First-principles data

With DFT (r2SCAN), we obtain for the dilute limit of In doping in ordered TiGe$_{0.5}$Si$_{1.5}$ [Pmmn] a heat of solution of In of 1.07 eV, a heat of solution of In at saturation of 1.07 eV and a change of volume by one atom of In of 9.5 Å³.